Calculations on Ca$_{3}$Au$_{3}$Zn$_{2}$ (Cmcm, No. 63) with r2SCAN meta-GGA yield an abs. cross section per particle volume (small sphere in water, 400–700 nm) of 28 μm²/μm³ and an abs. cross section per particle volume (small sphere in water, 700–1350 nm) of 4.3 μm²/μm³.